FrAlPo2 (C2/c) by HLE16 => theoretical band gap 2.26 eV
Pd3Ti2 (C2/m, no. 12) by vdW-DF3-opt1 => theoretical band gap 0.00 eV
BeMg2P2 (P3m1, no. 156) by hybrid DFT (HSE06) => theoretical band gap 1.50 eV
AuPdV (Pmmm, no. 47), +2% uniaxial strain along [001] by OFR2 => theoretical band gap 0.00 eV
MgS3Se2Zn4 (I-4m2, no. 119), on the lattice of CdZn4S3Se2 by DD-r2SCANH => theoretical band gap 3.57 eV
Ca8N8Ru3 (C2/m, no. 12) by DFT (r2SCAN) => theoretical band gap 0.07 eV
AuKRbSb (P21/m, no. 11), on the lattice of RbKAuAs by r2SCAN+D4 => theoretical band gap 1.23 eV
C8H15B9O2Ru (P21, no. 4) by hybrid DFT (HSE06) => theoretical band gap 4.24 eV
FeH8Mg2Yb (P-3m1, no. 164) by hybrid DFT (HSE06) => theoretical band gap 1.80 eV
GaMoO4F (P4/nmm), (100) surface, 16.9 Å film by hybrid DFT (HSE06) => theoretical band gap 4.51 eV
Pb2STe (I-42d, no. 122) by hybrid DFT (HSE06) => theoretical band gap 1.04 eV
RhAsS (Pmn21) by sX-LDA => theoretical band gap 0.59 eV [measured: RhAsS (phase not stated): band gap 1.2 eV]
AgCrS4Ti (I212121, no. 24) by hybrid DFT (HSE06) => theoretical band gap 0.68 eV
CeNi2B2C (I4/mmm) by r2SCAN-L => theoretical band gap 0.00 eV [measured: band gap 0 eV (LuNi2B2C type, a metal, no gap)]
RuCuP (F-43m), on the lattice of RuPdP by AM05 => theoretical band gap 0.00 eV
Cr4Hf2Si5 (Ibam, no. 72) by DFT (r2SCAN) => theoretical band gap 0.00 eV